Simulation summary

crystal	symmetry	method	result
SrCa3Au	Pm-3m	r2SCAN meta-GGA	colour CIELAB (L*) 84; colour CIELAB (a*) -3; colour CIELAB (b*) 10; colour CIELAB (C*) 10
C3H6O2	Pnma	r²SCAN + spin-orbit coupling	r2SCAN gap with the coupling 4.29 eV
C12H11CuIN3O	P-1	r²SCAN+rVV10	mean electron mass 6.40 electron masses
gold in platinum at 600 K	-	r2SCAN meta-GGA	segregation energy at the deepest site -0.383 eV; volume added per dissolved atom 1.98 Å³